DFT results

CrAu6Al2 [Fmmm] | r2SCAN | calculated Eg (with SOC) 0.00 eV
trigonal Ga2Pt2ScSr [P-3m1, #164] | HSEsol | K0 89 GPa
trigonal Cl6KRhRu [P312, #149] | r2SCAN+rVV10 | E above hull 63 meV/atom | atomisation energy per atom 3.50 eV per atom | ρ 3.35 g/cc
InGaMoO6 [P42nm] | HSE06 | calculated smallest direct gap 2.43 eV | calculated Eg (with SOC) 2.43 eV
Ti2IrAl3 [P63/mmc] | PBEsol+DMFT at 600 K with a fixed double counting | DMFT magnetic-ion character of the band-edge states (lesser of the two edge values, 0 if there is no gap or a broad band defines it) 0.00 %
monoclinic Hf5Se4Te4 [C2/m, #12] | r2SCAN | electronic density of states near the Fermi level (within about 0.4 eV) 0.403 states/eV per atom | E_mix (ref. Hf5Te8 and Hf5Se8, both C2/m) 24.80 meV/atom
monoclinic Cd3Hg2Mg2S8Zn [Pm, #6] | PBE0 (remark: doubtful: it includes the strain energy of another functional's geometry) | E_mix (ref. MgHgZn2S4 and MgHgCd2S4, both R3m) 1.878 meV/atom
hexagonal lead(II) telluride [P63/mmc, #194], +1.6% axial strain in the [11-20] direction | PBEsol | energy relative to the unstrained structure 0.893 meV/atom | applied uniaxial stress (σ > 0 for tension) 0.470 GPa
HgAl2O4 [Fd-3m] | HSE06 | calculated smallest direct gap 2.92 eV
hexagonal BaGaNdO7Zn3 [P63mc, #186] | r2SCAN (remark: signs depend on the cell's orientation) | d33 coefficient for second-harmonic generation 2.24 pm/V | d31 coefficient for second-harmonic generation -0.06 pm/V
Pu2C3-type yttrium sesquicarbide, n-type carriers | HSE06 + SOC | 600 K Seebeck coefficient when doped to 1e+18 carriers per cubic centimeter -7 μV K⁻¹ | 600 K Seebeck coefficient when doped to 1e+19 carriers per cubic centimeter -8 μV K⁻¹ | 600 K Seebeck coefficient when doped to 1e+20 carriers per cubic centimeter -12 μV K⁻¹ | 600 K Seebeck coefficient when doped to 1e+21 carriers per cubic centimeter -45 μV K⁻¹
trigonal Cl9GeMn2Tl3 [P-3m1, #164] | r2SCAN+U+rVV10 | zz component of the Mn electric-field-gradient tensor in its principal axis system 0.082 ×10²¹ V/m² | (Vxx − Vyy)/Vzz at the Mn site 0.00 | size of the Mn NMR quadrupolar coupling CQ 0.657 MHz | position of the highest-frequency peak in the manganese NQR spectrum 0.197 MHz | zz component of the Ge electric-field-gradient tensor in its principal axis system -0.118 ×10²¹ V/m² | (Vxx − Vyy)/Vzz at the Ge site 0.00
monolayer SnSe2 on Al(100) | r2SCAN+rVV10 with HSE06 band edges (remark: the sheet didn't stay whole; this method failed a lab check: a barrier's change between two contacts, against spectra) | Schottky barrier height for electrons 0.0699 eV | Schottky barrier height for holes 1.37 eV
monoclinic N6Ta3Y [P21/m, #11] | HSE06 + SOC | Seebeck coefficient α (undoped, direction of maximum σ, T = 600 K) -352 μV K⁻¹ | Seebeck coefficient α (undoped, direction of maximum σ, T = 900 K) -318 μV K⁻¹ | Seebeck coefficient α without doping (second most conductive axis, T = 600 K) -244 μV K⁻¹ | Seebeck coefficient α without doping (second most conductive axis, T = 900 K) -254 μV K⁻¹ | S (undoped, third-best conducting axis, 600 K) 534 μV K⁻¹ | S (undoped, third-best conducting axis, 900 K) 352 μV K⁻¹
LaZnCu4 [F-43m] | PET-OMat-S (machine-learned potential) | lowest zone-center optical phonon frequency (negative if imaginary) 96.14 cm⁻¹
orthorhombic AlSeZr2 [Cmcm, #63] | r2SCAN (remark: metallic, and in good metals electrons carry most of the heat) | B/G ratio 1.94 | speed of sound (longitudinal) 5.45 km/s | shear sound velocity 3.01 km/s | Debye velocity 3.36 km/s | Debye temp. 368 K | minimum phonon thermal conductivity 0.87 W m-1 K-1
triclinic O12Pu3Rb2V [P1, #1] | r2SCAN | E above hull 92 meV/atom | atomisation energy per atom 5.39 eV per atom | ρ 5.75 g/cc | formation energy with SOC -2.677 eV per atom
Na2LaBiSe4 [P2/m] | r2SCAN+rVV10 | distance between the nearest bismuth and selenium atoms 2.95 angstrom | distance between the nearest lanthanum and selenium atoms 3.00 angstrom | distance between the nearest sodium and selenium atoms 3.01 angstrom
monoclinic CaS4TlV [P21/m, #11] | r2SCAN+rVV10 | electron effective mass m* 1.50 m_e
rhombohedral C2NbTa [R3m, #160] | HSE06 | electronic density of states near the Fermi level (within about 0.4 eV) 0.081 states/eV per atom
monoclinic CrSc2Si2 [C2/m, #12] | r2SCAN | shear modulus of elasticity 68.1 GPa | tensile modulus 167 GPa | transverse contraction ratio 0.22 | ρ 3.75 g/cc | K 100 GPa | elastic anisotropy index Aᵁ 0.33
(100)-oriented tetragonal Ba9In4 surface [I4/m, #87] | r2SCAN | work function 2.41 eV
monoclinic CaO5PTi [C2/c, #15] | r2SCAN+U | me* (DOS) 4.6 m_e | effective density of states in the conduction band at 300 K 2.5e+20 cm^-3 | energy of the next same-spin conduction band above the lowest conduction band 0.14 eV | hole mass 12 m_e | valence band DOS mass 14 m_e | effective density of states at the valence band edge at 300 K 1.3e+21 cm^-3
Ca11Zn6Sb12 [C2/m] | r2SCAN+rVV10 | atomic volume 27.1 Å³ per atom
hexagonal Ga5Ta6 [P63/mmc, #194], Al incorporated on the Ga sublattice (Al_Ga) (next to 8 Ta), 1/20 substitution | r2SCAN | electronic density of states near the Fermi level (within about 0.4 eV) 0.388 states/eV per atom
hexagonal B2PuRu3 [P6/mmm, #191] | PBEsol | net spin moment 0.68 μB/atom
Cd5Se3Te2 [C2/m] | PBEsol | E_form -0.38 eV per atom
rhombohedral Cs3S8Sc3Zr [R-3m, #166] | r2SCAN+rVV10 | electron effective mass m* 0.65 m_e
tetragonal Co2Mn2PbSnZr2 [P-4m2, #115], periodic 1/1 multilayer | r2SCAN+rVV10 (remark: not the ground state; doubtful: the cells may be in different spin or electronic states, so their differences needn't come from the stated change) | net spin moment 1.12 μB/atom
P21/m ZrSe3 (001)/R-3c GaF3 (01-12) | r2SCAN+rVV10 with HSE06 band edges | valence band offset Ev(film) − Ev(substrate) 7.22 eV | conduction band offset Ec(film) − Ec(substrate) 0.402 eV
MgFe2F6 [Pnnm] | r2SCAN+U and HSE06 (remark: has imaginary modes) | electronic contribution to the dielectric constant 2.17 | real part of the refractive index 1.47 | birefringence δ 0.030 | sub-gap reflectivity R 0.037 | electronic dipole polarizability 7.52 Å³ per formula unit | maximum polar-mode LO frequency ωLO 563 cm⁻¹
orthorhombic ErS2ScSe [Pnma, #62] | r2SCAN | shear modulus of elasticity 38 GPa | tensile modulus 96 GPa